{"formula": "CaSrHf2O6", "sg": "Amm2", "xc": "PBE", "cell volume V [Å³]": 285.5, "number of formula units Z": 2, "volume per atom [Å³]": 14.28}
{"formula": "monoclinic PS", "sg": "P2₁/c", "xc": "r2SCAN+rVV10", "cell volume V [Å³]": 767.7, "number of formula units Z": 16}
{"formula": "tetragonal LiAl₃P₂S₂", "sg": "P-4m2", "xc": "r2SCAN", "cell volume V [Å³]": 160.7, "number of atoms in the cell": 8}
{"formula": "triclinic Pb₄BiO₄(PO₄)", "sg": "P-1", "xc": "r2SCAN+rVV10", "cell volume V (Z = 2) [Å³]": 463.4, "volume per atom [Å³]": 16.55}
{"formula": "monoclinic SrGe₇N₁₀", "sg": "Pc", "xc": "PBEsol", "cell volume V [Å³]": 504.0, "number of formula units Z": 2}
{"formula": "Co3RhPt2Al8", "sg": "Cm", "xc": "r2SCAN", "cell volume V [Å³]": 386.0, "number of atoms in the cell": 28}
{"formula": "cubic Li₂RhGa", "sg": "F-43m", "xc": "PBEsol", "cell volume V (Z = 4) [Å³]": 206.9}
{"formula": "Sn2GeSiO8", "sg": "Imm2", "xc": "rigid-ion Morse (force field)", "cell volume V [Å³]": 250.8, "number of formula units Z": 2}
{"formula": "cubic ZrCo₂", "sg": "Fd-3m", "xc": "r2SCAN", "cell volume V [Å³]": 319.9, "number of formula units Z": 8, "volume per atom [Å³]": 13.33}
{"formula": "cubic Mn₃MoN₄", "sg": "P-43m", "xc": "r2SCAN", "cell volume V (Z = 1) [Å³]": 98.00}
{"formula": "trigonal MgRhAsO₆", "sg": "P-31c", "xc": "r2SCAN", "cell volume V [Å³]": 187.0, "number of formula units Z": 2}
{"formula": "tetragonal ScTi₂TaO₈", "sg": "I-4m2", "xc": "PBEsol", "cell volume V (Z = 2) [Å³]": 279.8}
{"formula": "Ag2AuSn", "sg": "Fm-3m", "xc": "AM05", "cell volume V (16 atoms) [Å³]": 294.4, "volume per atom [Å³]": 18.40}
{"formula": "tetragonal SnGe₄", "sg": "I-4m2", "xc": "PBE", "cell volume V [Å³]": 525.6, "number of formula units Z": 4}
{"formula": "IrCu", "sg": "C2/m", "xc": "r2SCAN", "cell volume V (40 atoms) [Å³]": 514.8}
{"formula": "tetragonal Cs₂CdRuTe₄", "sg": "I-42m", "xc": "r2SCAN+rVV10", "cell volume V [Å³]": 599.5, "number of atoms in the cell": 16}
{"formula": "Na2Al2O(BO3)2", "sg": "P-31c", "xc": "r2SCAN", "cell volume V [Å³]": 306.8, "number of formula units Z": 2}
{"formula": "Ir3Zn", "sg": "R-3m", "xc": "r2SCAN", "cell volume V (hexagonal axes) [Å³]": 168.4, "number of atoms in the cell": 12}
{"formula": "monoclinic Au₂Ag₈Zn", "sg": "C2/m", "xc": "PBEsol", "cell volume V (22 atoms) [Å³]": 362.4, "volume per atom [Å³]": 16.47}
{"formula": "orthorhombic GdSi", "sg": "Pnma", "xc": "r2SCAN", "cell volume V [Å³]": 178.9, "number of atoms in the cell": 8}
{"formula": "monoclinic Ba₂O(O₂)", "sg": "C2/m", "xc": "r2SCAN+rVV10", "cell volume V [Å³]": 182.4, "number of atoms in the cell": 10, "volume per atom [Å³]": 18.24}
{"formula": "cubic K₆OTe₂", "sg": "Fm-3m", "xc": "r2SCAN+rVV10", "cell volume V (Z = 4) [Å³]": 1178}
{"formula": "In5P2N2Sb", "sg": "C2", "xc": "PBEsol", "cell volume V [Å³]": 442.6, "number of atoms in the cell": 20}
{"formula": "FeNiZn2", "sg": "P4/mmm", "xc": "r2SCAN", "cell volume V (4 atoms) [Å³]": 48.44}